Computed values

With r2SCAN+rVV10, we obtain for SrCaSn2Te4 (P2/m, #10) (remark: without LO-TO splitting) a highest optical phonon frequency at Γ of 170 cm⁻¹.
With rVV10, we obtain for LiNCO (Cmcm) (remark: without LO-TO splitting) a highest optical phonon frequency at Γ of 2183 cm⁻¹.
With DFT-PBEsol, we obtain for CaCu2SiS4 (I-42m, #121) (remark: without LO-TO splitting) a highest optical phonon frequency at Γ of 511 cm⁻¹.
Calculations on CaAgGe2O6 (C2/c, #15) with DFT-r2SCAN (remark: without LO-TO splitting) yield a highest optical phonon frequency at Γ of 857 cm⁻¹.
With SevenNet-0 (machine-learned potential), we obtain for BaPb2F6 (Immm, #71) (remark: without LO-TO splitting) a highest optical phonon frequency at Γ of 291 cm⁻¹.
With EAM (force field), we obtain for AgCu2Al4 (I4mm, #107) (remark: without LO-TO splitting) a highest optical phonon frequency at Γ of 281 cm⁻¹.
With DFT-r2SCAN, we obtain for InGa4PAs4 (R3m, #160) (remark: without LO-TO splitting) a highest optical phonon frequency at Γ of 362 cm⁻¹.
With DFT-r2SCAN, we obtain for BaHo2CuO5 (Pnma, #62) (remark: without LO-TO splitting) a highest optical phonon frequency at Γ of 612 cm⁻¹.